* tetragonal KAlTe2 in I4/mcm, no. 140: r²SCAN+rVV10 cell volume 507.4 Å³, number of atoms in the cell 16, volume per atom 31.71 Å³
* Sr3Sb2O2Te4 in C2/m: r²SCAN+rVV10 conventional cell volume 636.9 Å³, number of atoms in the cell 22, volume per atom 28.95 Å³